First-principles data

## lutetium yttrium oxide (LuY$_{15}$O$_{24}$) [C2, no. 5]
DFT (r2SCAN) results
number of 5d electrons per lutetium atom in filled states: 1.2
centre of gravity of the occupied Lu 5d states with respect to the top of the valence band: -1.99 eV
number of 4f electrons per lutetium atom in filled states: 14
centre of gravity of the occupied Lu 4f states with respect to the top of the valence band: -1.29 eV
number of 4d electrons per yttrium atom in filled states: 1.2
centre of gravity of the occupied Y 4d states with respect to the top of the valence band: -1.99 eV

## ZrMnIn$_{5}$ intermetallic [P4/mmm, no. 123]
DFT (r2SCAN) results
number of 4d electrons per zirconium atom in filled states: 3.2
centroid of the occupied Zr 4d PDOS (E$_{F}$ = 0): -2.11 eV
number of 3d electrons per manganese atom in filled states: 5.8
centroid of the occupied Mn 3d PDOS (E$_{F}$ = 0): -2.59 eV
number of 5s electrons per indium atom in filled states: 1.1
centroid of the occupied In 5s PDOS (E$_{F}$ = 0): -5.91 eV

## Hf$_{2}$V$_{3}$Ga$_{4}$ intermetallic [P2$_{1}$/c, no. 14]
DFT (r2SCAN) results
number of 5d electrons per hafnium atom in filled states: 3.1
centroid of the occupied Hf 5d PDOS (E$_{F}$ = 0): -2.13 eV
number of 3d electrons per vanadium atom in filled states: 3.9
centroid of the occupied V 3d PDOS (E$_{F}$ = 0): -1.42 eV
number of 4s electrons per gallium atom in filled states: 1.1
centroid of the occupied Ga 4s PDOS (E$_{F}$ = 0): -6.92 eV

## calcium platinum germanide (Ca$_{3}$Pt$_{4}$Ge$_{4}$) [Immm, no. 71]
DFT (r2SCAN) results
number of 5d electrons per platinum atom in filled states: 9.1
centroid of the occupied Pt 5d PDOS (E$_{F}$ = 0): -3.71 eV
number of 4s electrons per germanium atom in filled states: 1.5
centroid of the occupied Ge 4s PDOS (E$_{F}$ = 0): -9.15 eV
number of 4p electrons per germanium atom in filled states: 3.2
centroid of the occupied Ge 4p PDOS (E$_{F}$ = 0): -3.50 eV

## NiCuGa4 [I4/mcm]
DFT (r2SCAN) results
number of 4p electrons per gallium atom in filled states: 2.1
centroid of the occupied Ga 4p PDOS (E$_{F}$ = 0): -4.15 eV

## silver iron fluoride (Ag$_{2}$FeF$_{8}$) [P$\bar{3}$m1, no. 164]
r²SCAN+U results
number of 4d electrons per silver atom in filled states: 9.3
centroid of the occupied Ag 4d PDOS (E$_{F}$ = 0): -2.44 eV
number of 3d electrons per iron atom in filled states: 5.5
centroid of the occupied Fe 3d PDOS (E$_{F}$ = 0): -5.96 eV
number of 2p electrons per fluorine atom in filled states: 5.6
centroid of the occupied F 2p PDOS (E$_{F}$ = 0): -2.98 eV

## MgNb$_{4}$Rh$_{5}$ intermetallic [P4/mmm, no. 123]
DFT (r2SCAN) results
number of 4d electrons per niobium atom in filled states: 4.1
centroid of the occupied Nb 4d PDOS (E$_{F}$ = 0): -2.54 eV
number of 4d electrons per rhodium atom in filled states: 8.3
centroid of the occupied Rh 4d PDOS (E$_{F}$ = 0): -2.88 eV

## InAl3N4 [Cm]
DFT (r2SCAN) results
number of 2p electrons per nitrogen atom in filled states: 4.5
centre of gravity of the occupied N 2p states with respect to the top of the valence band: -2.56 eV